DFT results

Compound; Symmetry; System; Theory; Result
PrOBr; P4/nmm; Prᵢ; r²SCAN+rVV10 with HSE06 band edges; "zero-phonon line for electron capture in charge state +3 2.78 eV; Franck–Condon shift for electron capture at charge +3 0.63 eV; Eem (radiative e⁻ capture, initial charge +3) 2.15 eV; PL band width W(300 K) for electron capture by the +3 state 0.47 eV"
KErS₂; R-3m; n-type conduction; HSE06; "S at carrier concentration 1e+18 cm⁻³ and T = 900 K -676 μV/K; S at carrier concentration 1e+19 cm⁻³ and T = 900 K -478 μV/K; S at carrier concentration 1e+20 cm⁻³ and T = 900 K -283 μV/K; S at carrier concentration 1e+21 cm⁻³ and T = 900 K -115 μV/K"